Simulation summary

Q: What does r²SCAN+rVV10 give for In2Sn2S5 (P2_1/m)?
A: The atomic volume is 23.5 Å³ per atom.

Q: What does OFR2 give for V3Ta2MoC6 (P4mm)?
A: The atomic volume is 10.0 Å³ per atom.

Task: estimate the HSEsol result for SnGeSe4 (Cmmm).
Answer: atomic volume 24.8 Å³ per atom

Task: estimate the PBEsol result for LiNi2Al4 (R-3m).
Answer: atomic volume 13.4 Å³ per atom

Task: estimate the BLYP result for InNiSb (F-43m).
Answer: atomic volume 22.0 Å³ per atom

Q: What does r²SCAN+rVV10 give for Cs3HIBr (P2_1/m)?
A: The atomic volume is 42.7 Å³ per atom.

Q: What does r²SCAN give for Ca5ZnGa4 (P4/mmm)?
A: The atomic volume is 24.3 Å³ per atom.

Task: estimate the r²SCAN-L result for WTi2Al (P4_2/mmc).
Answer: atomic volume 16.0 Å³ per atom

Q: What does r²SCAN give for Ac2Be2SiO7 (P-421m)?
A: The atomic volume is 12.6 Å³ per atom.

Q: What does r²SCANh give for Rb3Cu2O5 (Cmcm)?
A: The atomic volume is 21.5 Å³ per atom.

Q: What does HSE06 give for Ag4NiAu (P4/mmm)?
A: The atomic volume is 16.4 Å³ per atom.

Q: What does PBEsol give for CoNi3Se4 (P-43m)?
A: The atomic volume is 17.7 Å³ per atom.